Formula, Space group, Method, m_h (∥ ab) [m₀], Effective hole mass along the crystallographic c axis [m₀]
rhombohedral Ba₃Mo₂O₉, "R-3c, #167", r2SCAN, 8.2, 4.9
tetragonal Be₂GeP₄Si, "I-4, #82", r2SCAN, 0.39, 0.42